DFT results

r2SCAN meta-GGA gives CuAuF6 [P2_1/c] an average phonon frequency of the Cu atoms of 261 cm-1, an average phonon frequency of the Au atoms of 157 cm-1 and an average phonon frequency of the F atoms of 274 cm-1.
r2SCAN meta-GGA gives BaNbVO6 [P3] an average phonon frequency of the Ba atoms of 86 cm-1, an average phonon frequency of the Nb atoms of 250 cm-1, an average phonon frequency of the V atoms of 344 cm-1 and an average phonon frequency of the O atoms of 433 cm-1.